Formula; Functional; Remark; Wad (unrelaxed) [J/m2]; Interfacial separation d_int [angstrom]; Contact work function [eV]; Vacuum level shift on adding the 2D layer [eV]
In(101) contact to single-layer PdSe2; r2SCAN+rVV10; -; 0.635; 2.68; 3.94; 0.519
monolayer MoSi2N4 on HfSiS; r2SCAN+rVV10; -; 0.317; 3.28; 4.75; -0.0807
Ti2CCl2 contact to single-layer SnS; r2SCAN+rVV10; -; 0.248; 3.379; 4.718; 0.040
Nb(110) contact to single-layer SnSe; r2SCAN+rVV10; the sheet didn't stay whole; 4.024; 2.365; 4.622; -0.098